DFT results

Nb3Rh deposited on cadmium sulfide (0001) | r2SCAN with HSE06 band edges (remark: this method failed its lab check) | n-type Schottky barrier -0.44 eV | p-type Schottky barrier 2.60 eV
hexagonal magnesium diboride (0001) contact to orthorhombic InGaN2 (100) [wurtzite (11-20)] | r2SCAN+rVV10 with HSE06 band edges (remark: this method failed a lab check: a barrier's change between two metals on one substrate) | n-type Schottky barrier -0.50 eV | p-type Schottky barrier 2.09 eV
interface between copper (111) and thorium dioxide (110) | r2SCAN+rVV10 with HSE06 band edges | n-type Schottky barrier 3.21 eV
PtSb deposited on silicon (110) | r2SCAN with HSE06 band edges (remark: this method failed its lab check) | n-type Schottky barrier 0.78 eV | p-type Schottky barrier 0.34 eV
fcc rhodium (110) contact to orthorhombic lanthanum gallate (001) | r2SCAN+rVV10 with HSE06 band edges (remark: this method failed a lab check: a barrier's change between two metals on one substrate) | n-type Schottky barrier 2.42 eV | p-type Schottky barrier 3.08 eV
P63/mmc Ru(10-11) on Pmc21 AlInN2(010) [wurtzite (10-10)] | r2SCAN+rVV10 with HSE06 band edges (remark: this method failed a lab check: a barrier's change between two metals on one substrate) | n-type Schottky barrier 0.48 eV | p-type Schottky barrier 2.04 eV
cubic V3Sn (111) contact to triclinic Fe3Al2Si3 (001) | r2SCAN+rVV10 with HSE06 band edges (remark: this method failed a lab check: a barrier's change between two metals on one substrate) | n-type Schottky barrier 0.79 eV | p-type Schottky barrier 0.21 eV
Heusler Co2FeSi (110) contact to palmierite-type barium orthovanadate (01-12) | r2SCAN+rVV10 with HSE06 band edges (remark: this method failed a lab check: a barrier's change between two metals on one substrate) | n-type Schottky barrier 1.00 eV | p-type Schottky barrier 4.34 eV